We ran r2SCAN+rVV10 on C34H22S4 (C2/m) and found that its hole effective mass at 2 degrees from the crystallographic c direction is 0.89 mₑ, its hole mass along the b-axis is 3.5 mₑ and its mh at 2° to the (100) plane normal is 14 mₑ.
We ran DFT (r2SCAN) on Sc2ZrNiCu2In3 (Amm2) and found that its elastic stiffness constant C44 is 57.4 GPa, its elastic stiffness constant C55 is 85.3 GPa and its elastic stiffness constant C66 is 86.2 GPa.
When Ba2HgSb2 (Cmc21) is calculated with r2SCAN+rVV10, the 5p-projected electron count per Sb site in the occupied bands is 4.7 and the Sb 5p-band center vs. VBM (occupied states) is -1.49 eV.
When TiW3 (Fm-3m) is calculated with DFT (r2SCAN), the Ti 3d partial density of states at the Fermi level per eV per Ti atom is 0.94 and the W 5d partial density of states at the Fermi level per eV per W atom is 0.56.
When promethium incorporated on the gallium sublattice in GaAlO3 (R32) is calculated with r2SCAN with HSE06 band edges (remark: further charges may be stable), the zero-phonon transition energy for electron capture by the q = +1 defect is 4.93 eV, the Franck–Condon shift for electron capture at charge +1 is 1.41 eV, the average phonon energy ⟨ħω⟩ for electron trapping at a defect of charge +1 is 80 meV, the Huang–Rhys factor (lower bound) for electron capture in the +1 charge state is 17.5, the classical barrier for electron capture by multiphonon emission at a center of charge +1 is 2.21 eV and the vertical emission energy for radiative electron capture by the +1 state is 3.53 eV.
When Y2TaMoCSi2 (Cm) (on the lattice of Y2CrMoCSi2) is calculated with r2SCAN+rVV10, the D(E) averaged from about 0.2 eV below to about 0.2 eV above EF is 0.364 states/eV per atom.
When Tl4PuS4 (C2/m) is calculated with r2SCAN+rVV10 shifted to the HSE06 gap, the refractive index along the b axis at 589 nm is 3.06, the refractive index at 589 nm at 21° to the c axis is 3.21 and the real part of the refractive index at 589 nm with the electric field 11° off the a axis is 3.24.
When Sn5Te6 (R-3m) is calculated with hybrid DFT (HSE06), the calculated VBM–CBM gap is 0.00 eV.